Computed values

germania (Pnma) by HSE06 hybrid DFT => cell volume 120.9 Å³, number of atoms in the cell 12
O₈TiZr₃ (Amm2) by r2SCAN meta-GGA => conventional cell volume 263.6 Å³, number of formula units Z 2, volume per atom 10.98 Å³
MgZnC2N4 (P2/m) by vdW-DF2 => unit-cell volume 91.62 Å³, number of formula units Z 1
Cl₄Gd₂S (C2/c) by r2SCAN meta-GGA => unit cell volume (Z = 4) 668.9 Å³
rock-salt SiC (Fm-3m) by DFT (PBE) => conventional cell volume (8 atoms) 66.74 Å³
AuCu₆Zn (P4/mmm) by DFT (PBEsol) => volume of the conventional unit cell 98.61 Å³, number of atoms in the cell 8
Ag₂KO₆Se₂ (P1̄) by r2SCAN meta-GGA => unit cell volume 175.3 Å³, number of atoms in the cell 11
FI₂In (I4/m) by r²SCAN+rVV10 => cell volume V 1407 Å³, number of formula units Z 8
L21 AlPd₂Zr by r2SCAN meta-GGA => cell volume V 265.0 Å³, number of formula units Z 4
CoLa₂Sn (R3m) by DFT (PBEsol) => conventional cell volume (hexagonal axes, Z = 3) 286.6 Å³
AlNi₄Si₃ (R3) by r2SCAN meta-GGA => conventional cell volume (hexagonal axes) 270.0 Å³, number of atoms in the cell 24
LiPd₂Sn (Fm3̄m) by r2SCAN meta-GGA => unit cell volume (16 atoms) 249.8 Å³, volume per atom 15.61 Å³
MoNTi (I4₁md) by DFT (PBEsol) => unit cell volume (12 atoms) 141.5 Å³, volume per atom 11.80 Å³
MoS₄W (P6̄m2) by GFN1-xTB (tight binding) (remark: doubtful: it relaxed to a cell whose proportions differ from the given one's by over 8%) => unit cell volume 103.8 Å³, number of formula units Z 1, volume per atom 17.30 Å³
Br₂Cl₂I₂Rb₂Te (C2/m) by PET-OMAD-S+D3(BJ) (machine-learned potential) => volume of the unit cell (Z = 2) 588.8 Å³
CdS₄Zn₃ (P3m1) by MACE-MPA-0 (machine-learned potential) => unit cell volume 173.0 Å³, number of formula units Z 1
GeNaSb (R3m) by SCAN => volume of the conventional unit cell (hexagonal axes, 9 atoms) 247.2 Å³, volume per atom 27.47 Å³
ScZn₃Zr₂ (P4/mmm) by r2SCAN meta-GGA => volume of the conventional unit cell (6 atoms) 110.1 Å³, volume per atom 18.35 Å³
Au₄In₃Sn (Pmm2) by r2SCAN meta-GGA => conventional cell volume (Z = 1) 170.4 Å³
AgPb (P4/mmm) by TPSS => conventional cell volume (Z = 1) 46.89 Å³, volume per atom 23.45 Å³
CaY2Be3Si3 (P-62m) by r2SCAN meta-GGA => cell volume 162.0 Å³, number of atoms in the cell 9
AsGaInP (Cm) by PET-OMat-S (machine-learned potential) => unit cell volume 402.3 Å³, number of atoms in the cell 16
Ca₂MnO₆Ru (C2/m) by r²SCAN+U => volume of the conventional unit cell (Z = 2) 226.8 Å³
InMgPdRu (F4̄3m) by DFT (PBEsol) => unit cell volume (Z = 4) 252.1 Å³